Simulation summary

formula, space group, method, result
trigonal VTiSiC3, P3m1, LDA, volume of the unit cell 67.49 Å³; number of formula units Z 1; volume per atom 11.25 Å³
HgZnSeTe, R3m, LDA, volume of the unit cell (hexagonal axes) 326.5 Å³; number of atoms in the cell 12
BiSb3S2Se2Te2, Pm, HSE06+D3, volume of the unit cell (10 atoms) 289.4 Å³
monoclinic CaHf15Si16, Cm, r²SCAN, volume of the unit cell 1100 Å³; number of formula units Z 2